Simulation summary

With hybrid DFT (HSE06), we obtain for NiSi [Pmmn] ([010], [100] shear strain component = +1.5%) a lowest zone-center optical phonon frequency (negative if imaginary) of 185.4 cm^-1. Calculations on YRu2RhB [P4/mmm] with DFT (r2SCAN) yield a per-atom electron population of the occupied Y(4d) states of 2.0, a DOS-weighted average of E − E_F over occupied Y 4d states of -2.13 eV, a per-atom electron population of the occupied Ru(4d) states of 7.3, a DOS-weighted average of E − E_F over occupied Ru 4d states of -2.01 eV, a per-atom electron population of the occupied Rh(4d) states of 8.2 and a DOS-weighted average of E − E_F over occupied Rh 4d states of -2.60 eV. With hybrid DFT (HSE06), we obtain for AgCu3Al3 [R3m] a volume per atom of 14.4 Å³/atom. With DFT (r2SCAN), we obtain for VRuAs [Pnma] a ρλ along the worst axis of 154 ×10⁻¹⁶ Ω m². With DFT (r2SCAN), we obtain for YRh2Ge [P6_3/mmc] an average Bader charge of Y of 1.70 e, an average Bader charge of Rh of -0.87 e and an average Bader charge of Ge of 0.05 e. With DFT (r2SCAN), we obtain for Y2Rh6Si [Fm-3m] a plasma frequency ω_p of 4.41 eV, a square root of the mean-square Fermi velocity of 3.96 ×10⁵ m/s and a product of resistivity and mean free path of 10.7 ×10⁻¹⁶ Ω m². Calculations on Tl2NbBr4Cl2 [C2/m] with r²SCAN+rVV10 yield a ΔH_f of -1.19 eV atom⁻¹. Calculations on β-LiAl [Fd-3m] with hybrid DFT (HSE06) yield a ΔH_f of -0.22 eV atom⁻¹. Measurements on LiAl (Fd-3m) find a formation enthalpy of -48.1 kJ/mol (298 K). Calculations on CuPtAsS2 [Cmc2_1] with DFT (r2SCAN) yield a g(E_F) of 0.036 per eV per atom. Calculations on Ti2TaC2 [C2/c] with MACE-MPA-0 (machine-learned potential) yield a B_0 of 205 GPa. With r²SCAN+rVV10, we obtain for Cs2NiCrSe4 [C2/c] an electron mass parallel to the b-axis of 6.5 m₀, a conduction-band effective mass at 13° from the c axis of 7.4 m₀ and an electron eff. mass (13° off the (100) normal) of 9.5 m₀. Calculations on MgCrO3 [Pnma] with r²SCAN+U shifted to the HSE06 gap yield a n (E ∥ a, λ = 589 nm) of 4.17, a refractive index along the b axis at 589 nm of 2.78 and a real part of the refractive index for E ∥ c at 589 nm of 3.34. With DFT (r2SCAN), we obtain for AgSe [C2/c] an unscreened Drude plasma frequency ħω_p of 4.74 eV, a minimum unscreened plasma energy over polarizations of 2.50 eV, a lowest plasmon energy of 3.38 eV, a spectral width of the transmission window above the plasmon of 0.00 eV, a localized surface plasmon resonance quality factor −ε_1/ε_2 at 633 nm of 0.33 and a percentage of solar radiation absorbed by an opaque slab of 45 %. Calculations on BaGaF5 [P2_12_12_1] with DFT (r2SCAN) (remark: signs depend on the cell's orientation) yield an e14 coefficient of 0.14 C m⁻², an e25 coefficient of -0.04 C m⁻² and an e36 coefficient of 0.11 C m⁻². With r²SCAN+rVV10, we obtain for TlAuSe [Imma] a g(E_F) of 0.031 per eV per atom. Calculations on ThRhAl [P-62m] with DFT (r2SCAN) yield a g(E_F) of 0.55 per eV per atom.